r²SCAN run on VMo₄Ir₅ [P4/mmm, #123] finished: mean interband ε2 from 800 to 2500 nm = 38
Kwant, on bands from HSE06 with spin-orbit coupling run on SrGa₄O₇ [C2/c, #15] (remark: or more) finished: tunnelling resistance at zero bias = 5 log₁₀ of Ω cm²